Calculated properties

At the r2SCAN+U level, Ba2CoRuO6 (C2/m) shows a volume of the unit cell of 534.0 Å³ and a number of atoms in the cell of 40.

According to r2SCAN+rVV10, ZnS2O6·6H2O (P-1, no. 2) has a unit cell volume (27 atoms) of 275.4 Å³.

According to DFT-r2SCAN, Zr3NiSb7 (Pnma) has a unit cell volume (Z = 4) of 1006 Å³.

According to vdW-DF-cx, MgZnSSe (R3m) has a unit-cell volume (hexagonal axes, 12 atoms) of 280.2 Å³.